First-principles data

Q: What does r²SCAN+rVV10 give for RbPtPaTe3 in Cmcm?
A: The energy above the ground-state hull is 24 meV/atom, the cohesive energy Ec is 4.57 eV per atom, the density is 7.80 g/cm3 and the formation enthalpy with spin-orbit coupling is -1.006 eV per atom.

Task: estimate the r²SCAN+U result for schafarzikite-type NiSb2O4.
Answer: energy above the ground-state hull 0.0 meV/atom, density 5.75 g/cm3 and formation enthalpy with spin-orbit coupling -1.439 eV per atom